Simulation summary

Within DFT-r2SCAN, Be4O9V2 (No. 81) is found to have a magnetic moment per formula unit of 0.00 μB.

Within r2SCAN+rVV10, Ba3Ir2Zn7 (No. 139) is found to have a magnetic moment per formula unit of 0.00 μB.

Within r2SCAN+rVV10, AlKTe2 (No. 140) is found to have a magnetic moment per formula unit of 0.00 μB.

Within DFT-r2SCAN, KBiF4 (R-3m) is found to have a magnetic moment per formula unit of 0.00 μB.

Within DFT-r2SCAN, Al4Ce (No. 139) (remark: the magnetic order is undecided) is found to have a magnetic moment per formula unit of 1.02 μB.

TiS2Cl2 (C2/m) was studied in HSE06+D3, where its magnetic moment per formula unit equals 0.00 μB.

Au6LuSb8Sc5 (No. 1) was studied in r2SCAN+rVV10, where its magnetic moment per formula unit equals 0.00 μB.

O18Se5Sr2V3 (No. 62) was studied in BLYP (remark: in its own antiferromagnetic order), where its magnetic moment per formula unit equals 0.00 μB.

O2PbSr (No. 11) was studied in r2SCAN+rVV10, where its magnetic moment per formula unit equals 0.00 μB.

Within DFT (LDA), PdCo3 (Cmmm) (remark: another spin order may be lower) is found to have a magnetic moment per formula unit of 5.38 μB.

Within PW91, TiCo2Cu (P3m1) (remark: another spin order may be lower) is found to have a magnetic moment per formula unit of 3.03 μB.

Au4Ni2TaV (No. 21) was studied in HSEsol (remark: another spin order may be lower), where its magnetic moment per formula unit equals 3.68 μB.

Within PW91, MnMoN2 (No. 187) (remark: not the ground state) is found to have a magnetic moment per formula unit of 3.04 μB.

As2PV2 (No. 12) was studied in DFT-PBE, where its magnetic moment per formula unit equals 0.00 μB.

Within DFT-r2SCAN, BIn3O6 (No. 176) is found to have a magnetic moment per formula unit of 0.00 μB.

BaNiBiO6 (P312) was studied in WC (remark: another spin order may be lower), where its magnetic moment per formula unit equals 0.98 μB.

Within r2SCAN+rVV10, YIn7Se20 (Cm) is found to have a magnetic moment per formula unit of 0.00 μB.

Within WC, Fe4Rh (I4/m) is found to have a magnetic moment per formula unit of 10.81 μB.

Within DFT-PBEsol, CuCo4Ni3 (P-4m2) (remark: another spin order may be lower) is found to have a magnetic moment per formula unit of 8.40 μB.

Co4Ru (No. 12) was studied in DFT-r2SCAN (remark: another spin order may be lower), where its magnetic moment per formula unit equals 8.13 μB.

Within r2SCAN+rVV10, AuIrF6 (P-1) is found to have a magnetic moment per formula unit of 2.0 μB.

CoMg2 (No. 140) was studied in DFT-r2SCAN, where its magnetic moment per formula unit equals 1.17 μB.

AgCr4MnS8 (No. 216) was studied in DFT-r2SCAN, where its magnetic moment per formula unit equals 16.00 μB.

NaNi3O6 (No. 8) was studied in r2SCAN+U, where its magnetic moment per formula unit equals 1.0 μB.